{"compound": "2H-CuGaO2", "space_group": "P63/mmc", "method": "PET-OMAD-S (machine-learned potential)", "lowest optical phonon at the zone centre (negative if imaginary) [cm⁻¹]": 45.05, "mean linear thermal expansion coefficient at 300 K [10⁻⁶/K]": 7.146, "thermal expansion coefficient across the c axis at 300 K [10⁻⁶/K]": 11.15, "thermal expansion coefficient along the c axis at 300 K [10⁻⁶/K]": -0.860, "mean Grüneisen parameter at 300 K": 1.108, "heat capacity at constant pressure at 300 K [J/(mol K)]": 78.64}
{"compound": "CoZnSb", "space_group": "F-43m", "method": "r2SCAN", "energy above hull [meV/atom]": 113, "cohesive energy [eV/atom]": 2.90, "states at Fermi level [per eV per atom]": 0.68, "unenhanced Sommerfeld coefficient [mJ/(mol K²)]": 4.83, "density [g/cm³]": 8.18, "formation energy with spin-orbit coupling [eV/atom]": 0.013}